orthorhombic MoRu2W3 (space group Cmmm, No. 65) by HISS -> cell volume V 178.6 Å³, number of formula units Z 2
tetragonal NbRu3Ti2 (space group P4/mmm, No. 123) by PBEsol -> cell volume V 87.15 Å³, number of formula units Z 1
monoclinic NbTe2V (space group P2/c, No. 13) by r²SCAN+rVV10 -> cell volume V 185.5 Å³, number of formula units Z 2
orthorhombic Al2As3Ga2Sb (space group Cmm2, No. 35) by GFN1-xTB (tight binding) -> cell volume V 383.0 Å³, number of atoms in the cell 16
cubic Cu3In (space group Fm-3m, No. 225) by r²SCAN+SOC -> cell volume V (16 atoms) 221.1 Å³
tetragonal Al3Ni2Pt (space group P4/mmm, No. 123) by PBEsol -> cell volume V (6 atoms) 75.63 Å³
hexagonal Hf5S6Ti (space group P-62m, No. 189) by r2SCAN -> cell volume V 201.5 Å³, number of atoms in the cell 12
Mg4ZnO5 (space group I4/m) by PBE+D3(BJ) -> cell volume V (20 atoms) 193.9 Å³
Sr2Ta2O7 (space group Cmcm) by r2SCAN -> cell volume V 616.4 Å³, number of atoms in the cell 44, volume per atom 14.01 Å³
tetragonal HgS2Sn (space group P4mm, No. 99) by vdW-DF-cx -> cell volume V (4 atoms) 96.32 Å³
ZrTiN2 (space group P4/mmm) by PBE -> cell volume V (4 atoms) 43.99 Å³
monoclinic Ge3Ni2Pt2Si (space group Pm, No. 6) by r2SCAN -> cell volume V 116.7 Å³, number of formula units Z 1, volume per atom 14.59 Å³
ZrSnSe4 (space group P2/m) by PBE+D3(BJ) -> cell volume V (Z = 1) 150.3 Å³, volume per atom 25.05 Å³
monoclinic NaSSbSe (space group Cc, No. 9) by r2SCAN -> cell volume V 434.9 Å³, number of formula units Z 4
monoclinic Cu4Pt2Zn (space group C2/m, No. 12) by r2SCAN -> cell volume V 180.6 Å³, number of atoms in the cell 14
cubic F6TiZn (space group Fm-3m, No. 225) by r2SCAN -> cell volume V 466.6 Å³, number of atoms in the cell 32, volume per atom 14.58 Å³